First-principles data

| Crystal | Space group | Method | Result |
|---|---|---|---|
| Nb3Te4S2 | C2/m, No. 12 | r²SCAN+rVV10 | overall nucleus-to-nucleus thickness of the 2D sheet 4.00 Å; interlayer distance in the bulk crystal 6.58 Å; d_min (interlayer, atom to atom) 3.47 Å |
| manganese phosphorus trisulfide | P-31m, No. 162 | r²SCAN+rVV10 | overall nucleus-to-nucleus thickness of the 2D sheet 3.24 Å; strain ε of the layer when freed from the bulk 0.0 %; interlayer distance in the bulk crystal 6.50 Å; d_min (interlayer, atom to atom) 3.81 Å |